NaScIn2Br6 (R3) was studied in r2SCAN+rVV10, where its E(VB) − E(VB−1) equals 0.10 eV.
Within r2SCAN+rVV10, triclinic C18H17FO2S (P-1, #2) is found to have an E(VB) − E(VB−1) of 0.01 eV.
Within r2SCAN+rVV10, monoclinic C12H14N8S2 (C2/c, #15) is found to have an E(VB) − E(VB−1) of 0.00 eV.
NH4N2SO2F5 (P21/m) was studied in r2SCAN+rVV10, where its E(VB) − E(VB−1) equals 0.00 eV.
CeIn2WO8 (Cmmm) was studied in DFT-r2SCAN, where its E(VB) − E(VB−1) equals 0.02 eV.
trigonal CsYSnBr6 (P312, #149) was studied in r2SCAN+rVV10, where its E(VB) − E(VB−1) equals 1.20 eV.
Within DFT-r2SCAN, rhombohedral Be2(BO3)F (R-3c, #167) is found to have an E(VB) − E(VB−1) of 0.00 eV.
Within DFT-r2SCAN, monoclinic PbHf(AsO4)2 (C2/m, #12) is found to have an E(VB) − E(VB−1) of 0.17 eV.
monoclinic Na14Al4O13 (P21/c, #14) was studied in DFT-r2SCAN, where its E(VB) − E(VB−1) equals 0.00 eV.
CoSbSe (P213) was studied in DFT-r2SCAN, where its E(VB) − E(VB−1) equals 0.24 eV.
carbon nitride imide (C2HN3) was studied in DFT-r2SCAN, where its E(VB) − E(VB−1) equals 0.13 eV.
Within DFT-r2SCAN, cubic ruthenium diselenide (Pa-3, #205) is found to have an E(VB) − E(VB−1) of 0.00 eV.
Rb4KH5 (Immm) was studied in r2SCAN+rVV10, where its E(VB) − E(VB−1) equals 0.02 eV.
triclinic K2BeSnF6 (P1, #1) was studied in DFT-r2SCAN, where its E(VB) − E(VB−1) equals 1.82 eV.
Within r2SCAN+rVV10, C4H8ClN5 (P-1) is found to have an E(VB) − E(VB−1) of 0.01 eV.
Within DFT-r2SCAN, tetragonal lithium peroxide (P42/mnm, #136) is found to have an E(VB) − E(VB−1) of 0.42 eV.
orthorhombic LiPrHf2N4 (Cmcm, #63) was studied in DFT-r2SCAN, where its E(VB) − E(VB−1) equals 0.00 eV.
Within DFT-r2SCAN, K2Be5As4 (Cmcm) is found to have an E(VB) − E(VB−1) of 0.00 eV.
Within DFT-r2SCAN, β-zinc phosphate is found to have an E(VB) − E(VB−1) of 0.00 eV.
hexagonal barium oxide (P63/mmc, #194) was studied in r2SCAN+rVV10, where its E(VB) − E(VB−1) equals 0.18 eV.
Within DFT-r2SCAN, monoclinic NaTm(CO3)2 (C2/c, #15) is found to have an E(VB) − E(VB−1) of 0.41 eV.
Within DFT-r2SCAN, K2SrHfH8 (I-4) is found to have an E(VB) − E(VB−1) of 0.00 eV.
M-yttrium niobate was studied in DFT-r2SCAN, where its E(VB) − E(VB−1) equals 0.10 eV.
Within r2SCAN+rVV10, C9H10ClNO3S (P-1) is found to have an E(VB) − E(VB−1) of 0.21 eV.
orthorhombic Rb2LiPbBr5 (Cmc21, #36) was studied in r2SCAN+rVV10, where its E(VB) − E(VB−1) equals 0.00 eV.
kieserite-type ZnSeO4·H2O was studied in DFT-r2SCAN, where its E(VB) − E(VB−1) equals 0.13 eV.
Within r2SCAN+rVV10, orthorhombic Ba2ZnBi2 (Ibam, #72) is found to have an E(VB) − E(VB−1) of 0.00 eV.
monoclinic Rb4Pb9 (P21/m, #11) was studied in DFT-r2SCAN, where its E(VB) − E(VB−1) equals 0.24 eV.
Within DFT-r2SCAN, monoclinic Rb2Na2CeO4 (C2/m, #12) is found to have an E(VB) − E(VB−1) of 0.08 eV.
Within DFT-r2SCAN, CaNbVO6 (P-31c) is found to have an E(VB) − E(VB−1) of 0.00 eV.